Computed values

## Hf4InSn [Cmmm]
r2SCAN results
energy above the ground-state hull: 44 meV per atom
cohesive energy (E_coh): 5.45 eV atom⁻¹
N(EF): 0.40 per eV per atom
bare Sommerfeld coefficient: 5.64 mJ/(mol K²)
mass density: 12.07 g/cm3
formation energy per atom including spin-orbit coupling: -0.267 eV atom⁻¹

## Zr2CuAl2 [C2/m]
r2SCAN results
energy above the ground-state hull: 48 meV per atom
cohesive energy (E_coh): 4.95 eV atom⁻¹
N(EF): 0.46 per eV per atom
bare Sommerfeld coefficient: 5.35 mJ/(mol K²)
mass density: 5.52 g/cm3

## Mn5Ge3B [P63/mcm]
r2SCAN results
energy above the ground-state hull: 60 meV per atom
cohesive energy (E_coh): 3.96 eV atom⁻¹
N(EF): 0.34 per eV per atom
bare Sommerfeld coefficient: 7.11 mJ/(mol K²)
mass density: 7.49 g/cm3

## CrMnNiGa [F-43m]
r2SCAN results
energy above the ground-state hull: 54 meV per atom
cohesive energy (E_coh): 3.77 eV atom⁻¹
N(EF): 0.63 per eV per atom
bare Sommerfeld coefficient: 5.92 mJ/(mol K²)
mass density: 7.63 g/cm3

## Mn2CoGa [Imm2]
r2SCAN results
energy above the ground-state hull: 40 meV per atom
cohesive energy (E_coh): 3.74 eV atom⁻¹
N(EF): 0.29 per eV per atom
bare Sommerfeld coefficient: 2.68 mJ/(mol K²)
mass density: 7.56 g/cm3

## La3Mg7Ir4 [C2/m]
r2SCAN results
energy above the ground-state hull: 35 meV per atom
cohesive energy (E_coh): 4.23 eV atom⁻¹
N(EF): 0.39 per eV per atom
bare Sommerfeld coefficient: 13.0 mJ/(mol K²)
mass density: 7.46 g/cm3
formation energy per atom including spin-orbit coupling: -0.473 eV atom⁻¹

## FePd6Bi [Fm-3m]
r2SCAN results
energy above the ground-state hull: 41 meV per atom
cohesive energy (E_coh): 4.10 eV atom⁻¹
N(EF): 0.18 per eV per atom
bare Sommerfeld coefficient: 3.44 mJ/(mol K²)
mass density: 11.87 g/cm3
formation energy per atom including spin-orbit coupling: -0.126 eV atom⁻¹

## L12 ZrPt3 [Pm-3m]
r2SCAN results
energy above the ground-state hull: 14 meV per atom
cohesive energy (E_coh): 6.79 eV atom⁻¹
N(EF): 0.11 per eV per atom
bare Sommerfeld coefficient: 1.04 mJ/(mol K²)
mass density: 17.27 g/cm3
formation energy per atom including spin-orbit coupling: -1.075 eV atom⁻¹
experiment: ZrPt3 (P63/mmc): formation enthalpy -552 kJ/mol (298 K)